DFT results

DFT (PBEsol) run on MoZrGe2 in R-3m, #166, same cell size and shape as ZrTaGe2 finished: ρλ perpendicular to the c-axis = 14.09 10⁻¹⁶ Ω m², c-axis resistivity scaling figure of merit (ρ_0λ) = 32.27 10⁻¹⁶ Ω m²
DFT (PBEsol) run on Al3Mo2 in I4/mmm, #139, same cell size and shape as Ru2Al3 finished: average nearest-neighbor distance = 2.587 angstrom, mean distance d_avg of the 14 nearest atoms from the Mo site = 2.765 angstrom